Simulation summary

Calculations on Ba3N2NiO in P4/mmm with r2SCAN yield a root-mean-square displacement of barium along the c axis at 298 K of 0.095 Å, an rms thermal displacement of Ba atoms normal to the c axis at 298 K of 0.101 Å, a root-mean-square displacement of nickel along the c axis at 298 K of 0.091 Å, an rms thermal displacement of Ni atoms normal to the c axis at 298 K of 0.090 Å, a root-mean-square displacement of oxygen along the c axis at 298 K of 0.109 Å and an rms thermal displacement of O atoms normal to the c axis at 298 K of 0.142 Å.
With r2SCAN+U, we obtain for Mg2MnO8P2 in P21/c an rms displacement u_rms of P along [100] at T = 298 K of 0.069 Å, an RMS atomic displacement (P, b axis, 298 K) of 0.070 Å, a root-mean-square displacement of phosphorus along the c axis at 298 K of 0.074 Å, an rms displacement u_rms of O along [100] at T = 298 K of 0.093 Å, an RMS atomic displacement (O, b axis, 298 K) of 0.088 Å and a root-mean-square displacement of oxygen along the c axis at 298 K of 0.093 Å.
With r2SCAN+U, we obtain for Mg4MnO5 in C2/m an rms displacement u_rms of O along [100] at T = 298 K of 0.066 Å, an RMS atomic displacement (O, b axis, 298 K) of 0.065 Å and a root-mean-square displacement of oxygen along the c axis at 298 K of 0.066 Å.
With r2SCAN, we obtain for CFLaN2 in Cmcm an rms displacement u_rms of N along [100] at T = 298 K of 0.100 Å, an RMS atomic displacement (N, b axis, 298 K) of 0.082 Å, a root-mean-square displacement of nitrogen along the c axis at 298 K of 0.096 Å, an rms displacement u_rms of F along [100] at T = 298 K of 0.106 Å, an RMS atomic displacement (F, b axis, 298 K) of 0.111 Å and a root-mean-square displacement of fluorine along the c axis at 298 K of 0.107 Å.
Calculations on barium aluminum sulfide (BaAl2S4) in P4/nbm with r2SCAN+rVV10 yield a root-mean-square displacement of barium along the c axis at 298 K of 0.138 Å, an rms thermal displacement of Ba atoms normal to the c axis at 298 K of 0.101 Å, a root-mean-square displacement of aluminum along the c axis at 298 K of 0.080 Å, an rms thermal displacement of Al atoms normal to the c axis at 298 K of 0.108 Å, a root-mean-square displacement of sulfur along the c axis at 298 K of 0.094 Å and an rms thermal displacement of S atoms normal to the c axis at 298 K of 0.110 Å.
With r2SCAN, we obtain for Cu2S2SeSn in Cmc21 an rms displacement u_rms of Cu along [100] at T = 298 K of 0.135 Å, an RMS atomic displacement (Cu, b axis, 298 K) of 0.133 Å, a root-mean-square displacement of copper along the c axis at 298 K of 0.128 Å, an rms displacement u_rms of Sn along [100] at T = 298 K of 0.101 Å, an RMS atomic displacement (Sn, b axis, 298 K) of 0.103 Å and a root-mean-square displacement of tin along the c axis at 298 K of 0.101 Å.
With r2SCAN, we obtain for Ge3O8Si in P3221 a root-mean-square displacement of germanium along the c axis at 298 K of 0.075 Å, an rms thermal displacement of Ge atoms normal to the c axis at 298 K of 0.085 Å, a root-mean-square displacement of silicon along the c axis at 298 K of 0.076 Å, an rms thermal displacement of Si atoms normal to the c axis at 298 K of 0.084 Å, a root-mean-square displacement of oxygen along the c axis at 298 K of 0.102 Å and an rms thermal displacement of O atoms normal to the c axis at 298 K of 0.112 Å.
Calculations on AgGaSe4Si in I-4 with r2SCAN+rVV10 yield a root-mean-square displacement of selenium along the c axis at 298 K of 0.125 Å and an rms thermal displacement of Se atoms normal to the c axis at 298 K of 0.112 Å.
Calculations on AgAlBa2S4 in P21/c with r2SCAN+rVV10 yield an rms displacement u_rms of Ag along [100] at T = 298 K of 0.123 Å, an RMS atomic displacement (Ag, b axis, 298 K) of 0.169 Å, a root-mean-square displacement of silver along the c axis at 298 K of 0.124 Å, an rms displacement u_rms of Ba along [100] at T = 298 K of 0.092 Å, an RMS atomic displacement (Ba, b axis, 298 K) of 0.138 Å and a root-mean-square displacement of barium along the c axis at 298 K of 0.104 Å.
Calculations on HgCdSe2 in P3m1 with r2SCAN+rVV10 yield a root-mean-square displacement of mercury along the c axis at 298 K of 0.206 Å, an rms thermal displacement of Hg atoms normal to the c axis at 298 K of 0.220 Å, a root-mean-square displacement of cadmium along the c axis at 298 K of 0.159 Å, an rms thermal displacement of Cd atoms normal to the c axis at 298 K of 0.160 Å, a root-mean-square displacement of selenium along the c axis at 298 K of 0.144 Å and an rms thermal displacement of Se atoms normal to the c axis at 298 K of 0.153 Å.
With r2SCAN, we obtain for silver orthotellurate (Ag6TeO6) in R-3 a root-mean-square displacement of silver along the c axis at 298 K of 0.153 Å, an rms thermal displacement of Ag atoms normal to the c axis at 298 K of 0.170 Å, a root-mean-square displacement of tellurium along the c axis at 298 K of 0.110 Å, an rms thermal displacement of Te atoms normal to the c axis at 298 K of 0.115 Å, a root-mean-square displacement of oxygen along the c axis at 298 K of 0.130 Å and an rms thermal displacement of O atoms normal to the c axis at 298 K of 0.137 Å.
Calculations on AuBaS6 in P-1 with r2SCAN+rVV10 yield an rms displacement u_rms of Ba along [100] at T = 298 K of 0.125 Å, an RMS atomic displacement (Ba, b axis, 298 K) of 0.110 Å, a root-mean-square displacement of barium along the c axis at 298 K of 0.178 Å, an rms displacement u_rms of Au along [100] at T = 298 K of 0.093 Å, an RMS atomic displacement (Au, b axis, 298 K) of 0.112 Å and a root-mean-square displacement of gold along the c axis at 298 K of 0.137 Å.